| Compound | Space group | Case | Functional | Remark | Result |
|---|---|---|---|---|---|
| SnH5C2PO3 | Cc, monoclinic | 119Sn Mössbauer effect | r2SCAN+rVV10 | - | Sn Mössbauer isomer shift with respect to CaSnO3 or SnO2 3.21 mm/s; quadrupole splitting ΔE_Q of Sn 2.13 mm/s; V_zz at the Sn nucleus -25.6 ×10²¹ V/m²; asymmetry parameter of the electric field gradient at Sn 0.19 |
| K2CuNbSe4 | Fddd | - | HSEsol | - | computed E_g^dir 2.70 eV; computed band gap in the presence of spin-orbit coupling 2.50 eV; mass density 4.00 g cm⁻³; energy above the lowest-energy combination of other phases -6 meV/atom |
| CoIr | Pmma, orthorhombic | - | r2SCAN | metallic, and in good metals electrons carry most of the heat | K/G 2.21; longitudinal wave speed c_L 5.16 km s⁻¹; transverse sound velocity 2.74 km s⁻¹; mean sound speed 3.06 km s⁻¹; Θ_D 392 K; minimum lattice thermal conductivity κ_min 1.1 W/m·K |
| La2WO6 | P212121 | at 600 K | r2SCAN | - | median mean free path Λ of thermal energy carriers 16 nm; median v_g (heat carriers) 2.2 km s⁻¹; median phonon lifetime (heat-carrying modes) 6.2 ps |
| Ba2Zn2SbAsF2 | P4mm, tetragonal | - | r2SCAN | - | one-dimensional rms displacement of Ba atoms at 0 K 0.039 angstrom; one-dimensional rms displacement of Zn atoms at 0 K 0.051 angstrom; one-dimensional rms displacement of Sb atoms at 0 K 0.040 angstrom; one-dimensional rms displacement of As atoms at 0 K 0.046 angstrom; one-dimensional rms displacement of F atoms at 0 K 0.066 angstrom |
| FeO2 | P42nm | +1.6% uniaxial strain along [100], other dimensions held | r2SCAN | - | net magnetic moment μ 0.0 μB per atom |
| Ti3Al2O | P4132 | - | r2SCAN | - | electrical resistivity at 300 K 110 μΩ cm |
| Cm ScAl3N4(010) [wurtzite (11-20)] on a Pmc2_1 AlGaN2(100) [wurtzite (11-20)] substrate | - | - | r2SCAN+rVV10 | - | separation work 4.84 J m⁻²; shortest interatomic distance across the interface 1.86 angstrom; interface dipole -0.966 eV |